Compound	Space group	Method	Result	experimental value
Y3Lu5O12	I2_12_12_1, orthorhombic	r2SCAN	formation energy relative to the convex hull 2 meV atom⁻¹; atomisation energy per atom 7.27 eV per atom; crystal density 7.76 g cm⁻³	-
MgS	Pmmn	r2SCAN	formation energy relative to the convex hull 103 meV atom⁻¹; atomisation energy per atom 3.91 eV per atom; crystal density 1.92 g cm⁻³	MgS (Fm-3m): cohesive energy = 4 eV per atom (from formation heats), density = 2.68 g/cm³ (pycnometry)
K2SiS3	C2/m, monoclinic	r2SCAN+rVV10	formation energy relative to the convex hull 0.0 meV atom⁻¹; atomisation energy per atom 3.96 eV per atom; crystal density 2.11 g cm⁻³	-
NbIn2Cl4F2	C2/m, monoclinic	r2SCAN+rVV10	formation energy relative to the convex hull 22 meV atom⁻¹; atomisation energy per atom 3.95 eV per atom; crystal density 3.98 g cm⁻³	-
AuBa2P3	P2_1/c, monoclinic	r2SCAN+rVV10	formation energy relative to the convex hull 0.0 meV atom⁻¹; atomisation energy per atom 4.18 eV per atom; crystal density 6.11 g cm⁻³; E_form (SOC) -1.033 eV per atom	-
C6H3O2NCl2	P-1, triclinic	r2SCAN+rVV10	formation energy relative to the convex hull 467 meV atom⁻¹; atomisation energy per atom 4.83 eV per atom; crystal density 1.84 g cm⁻³	-
Ni14VSi	P4/mmm, tetragonal	r2SCAN	formation energy relative to the convex hull 33 meV atom⁻¹; atomisation energy per atom 4.79 eV per atom; crystal density 8.83 g cm⁻³	-
VNiAsO6	P-31c, trigonal	r2SCAN+U	formation energy relative to the convex hull 76 meV atom⁻¹; crystal density 5.25 g cm⁻³	-
V2Ta2GaSe8	Imm2, orthorhombic	r2SCAN	formation energy relative to the convex hull 0.0 meV atom⁻¹; atomisation energy per atom 4.66 eV per atom; crystal density 6.80 g cm⁻³; E_form (SOC) -0.946 eV per atom	-
NpTlLiCl6	P-31c, trigonal	r2SCAN+U	formation energy relative to the convex hull 1 meV atom⁻¹; crystal density 3.96 g cm⁻³	-
Rb5GeP3	Pnma	r2SCAN+rVV10	formation energy relative to the convex hull 0.0 meV atom⁻¹; atomisation energy per atom 2.58 eV per atom; crystal density 3.39 g cm⁻³	-
TaSr5N5	Pbcm, orthorhombic	r2SCAN	formation energy relative to the convex hull 0.0 meV atom⁻¹; atomisation energy per atom 4.85 eV per atom; crystal density 5.44 g cm⁻³; E_form (SOC) -1.134 eV per atom	-
Na3NpO4(O2)	P21/c	r2SCAN	formation energy relative to the convex hull 81 meV atom⁻¹; atomisation energy per atom 4.54 eV per atom; crystal density 4.88 g cm⁻³; E_form (SOC) -2.115 eV per atom	-
PuSrLiBr6	P-31c, trigonal	r2SCAN+U	formation energy relative to the convex hull 19 meV atom⁻¹; crystal density 4.54 g cm⁻³	-
PaPbNS2	P4/nmm, tetragonal	r2SCAN+rVV10	formation energy relative to the convex hull 70 meV atom⁻¹; atomisation energy per atom 5.68 eV per atom; crystal density 8.65 g cm⁻³; E_form (SOC) -1.471 eV per atom	-
PbReO4I	Pmn21	r2SCAN	formation energy relative to the convex hull 19 meV atom⁻¹; atomisation energy per atom 4.80 eV per atom; crystal density 6.78 g cm⁻³; E_form (SOC) -1.460 eV per atom	-